DFT results

r2SCAN meta-GGA gives ScPd₂Ge₃ [I4/mmm, #139] an E_above_hull of 128 meV atom⁻¹, a cohesive energy of the solid of 4.48 eV per atom, a DOS at E_F of 0.44 per eV per atom, a γ_bare of 6.24 mJ/(mol K²) and a crystal density of 7.44 g cm⁻³. r2SCAN meta-GGA gives ScCrNi₄ [F4̄3m, #216] an E_above_hull of 21 meV atom⁻¹, a cohesive energy of the solid of 4.61 eV per atom, a DOS at E_F of 0.78 per eV per atom, a γ_bare of 10.98 mJ/(mol K²) and a crystal density of 7.20 g cm⁻³. r2SCAN meta-GGA predicts that Cu2PdSn [P4/mmm] has an E_above_hull of 103 meV atom⁻¹, a cohesive energy of the solid of 3.94 eV per atom, a DOS at E_F of 0.35 per eV per atom, a γ_bare of 3.28 mJ/(mol K²), a crystal density of 9.95 g cm⁻³ and a DFT+SOC formation energy of -0.146 eV per atom. r2SCAN meta-GGA gives Sc₅SiS₄ [I4/m, #87] an E_above_hull of 2 meV atom⁻¹, a cohesive energy of the solid of 5.54 eV per atom, a DOS at E_F of 0.40 per eV per atom, a γ_bare of 9.5 mJ/(mol K²) and a crystal density of 3.46 g cm⁻³.